Simulation summary

- MgZrN₂ (I4₁/amd, No. 141), Mg interstitial: r2SCAN with HSE06 band edges (remark: further charges may be stable) transition level above valence band (+2/+1) 1.59 eV, transition level below conduction band (+2/+1) 0.01 eV, transition level above valence band (+1/0) 1.59 eV, transition level below conduction band (+1/0) 0.00 eV
- MgCd2S3 (Imm2), Cd on S's site, site 2b at 0 0.5 0.27: HSE06 hybrid DFT transition level above valence band (+4/+2) 0.34 eV, transition level below conduction band (+4/+2) 2.44 eV
- Cd₄BeSe₅ (I4̄, No. 82), Se-on-Cd antisite defect: HSE06 hybrid DFT transition level above valence band (+2/+1) 0.15 eV, transition level below conduction band (+2/+1) 1.82 eV, transition level above valence band (+1/0) 0.43 eV, transition level below conduction band (+1/0) 1.54 eV, transition level above valence band (0/-2) 1.71 eV, transition level below conduction band (0/-2) 0.26 eV
- ZnSnAsP (I2₁2₁2₁, No. 24), Gd replacing Zn: HSE06 hybrid DFT (remark: 4f levels left out) transition level above valence band (+1/0) 1.14 eV, transition level below conduction band (+1/0) 0.00 eV
- HfZrO₄ (HZO) (Pc, No. 7), complex of La replacing Zr and Sc replacing Hf, alloy in an ordered configuration: HSE06 hybrid DFT (remark: the host may rearrange around La_Zr–Sc_Hf(+2); the host may rearrange around La_Zr–Sc_Hf(+1)) transition level above valence band (+2/+1) 0.40 eV, transition level below conduction band (+2/+1) 5.19 eV
- Na2Te2O5 (C2/c), Na on Te's site, site 8f at 0.06 0.5 0.18: r2SCAN with HSE06 band edges (remark: further charges may be stable) transition level above valence band (+1/-1) 1.32 eV, transition level below conduction band (+1/-1) 2.77 eV, transition level above valence band (-2/-3) 3.01 eV, transition level below conduction band (-2/-3) 1.08 eV
- Ruddlesden-Popper barium orthostannate, K replacing Ba: HSE06 hybrid DFT (remark: further charges may be stable) transition level above valence band (+1/0) 0.48 eV, transition level below conduction band (+1/0) 3.89 eV, transition level above valence band (0/-1) 0.59 eV, transition level below conduction band (0/-1) 3.78 eV
- cuprite cuprous oxide, copper–oxygen divacancy: HSE06 hybrid DFT transition level above valence band (0/-1) 0.52 eV, transition level below conduction band (0/-1) 1.52 eV
- CuBSeS (Cc, No. 9), Si replacing B: r2SCAN with HSE06 band edges transition level above valence band (+1/-1) 1.89 eV, transition level below conduction band (+1/-1) 0.49 eV
- MgCd₇O₈ (P3m1, No. 156), Al replacing Mg: HSE06 hybrid DFT transition level above valence band (+1/0) 1.44 eV, transition level below conduction band (+1/0) 0.02 eV
- KSnPS4 (P21/c), N on S's site, site 4e at 0.13 0.08 0.93: r2SCAN with HSE06 band edges transition level above valence band (0/-1) 0.84 eV, transition level below conduction band (0/-1) 1.72 eV
- BeGeAs₂ (I4̄2d, No. 122), vacancy on the Ge sublattice: r2SCAN with HSE06 band edges (remark: further charges may be stable) transition level above valence band (+1/0) 0.02 eV, transition level below conduction band (+1/0) 1.27 eV, transition level above valence band (0/-3) 1.26 eV, transition level below conduction band (0/-3) 0.04 eV
- Zn₂TeSe (Cm, No. 8), vacancy on the Se sublattice, Wyckoff position 2a (0.93, 0, 0.29): DD-RSH-CAM (remark: further charges may be stable) transition level above valence band (+2/0) 1.05 eV, transition level below conduction band (+2/0) 1.54 eV, transition level above valence band (0/-2) 1.97 eV, transition level below conduction band (0/-2) 0.62 eV
- YWN₃ (C2/c, No. 15), W-on-N antisite defect, 8f site, fractional coordinates 0.13, 0.24, 0.15: r2SCAN with HSE06 band edges (remark: further charges may be stable) transition level above valence band (+2/+1) 1.86 eV, transition level below conduction band (+2/+1) 1.52 eV, transition level above valence band (+1/-1) 2.82 eV, transition level below conduction band (+1/-1) 0.56 eV, transition level above valence band (-1/-2) 3.05 eV, transition level below conduction band (-1/-2) 0.32 eV
- Cu₆Zn₃As₄S₁₂ (R3, No. 146), F replacing S, 9b (0.11, 0.36, 0.74): r2SCAN with HSE06 band edges (remark: further charges may be stable) transition level above valence band (0/-1) 0.84 eV, transition level below conduction band (0/-1) 0.79 eV, transition level above valence band (-1/-3) 1.35 eV, transition level below conduction band (-1/-3) 0.29 eV
- Cu₂GaAlSe₄ (I4̄2m, No. 121), vacancy on the Cu sublattice: DD-RSH-CAM transition level above valence band (0/-1) 0.08 eV, transition level below conduction band (0/-1) 1.83 eV